Calculated properties

Mg2Cd3S4Se (No. 160)
functional: PBE
volume of the conventional unit cell (hexagonal axes, 30 atoms): 767.6 Å³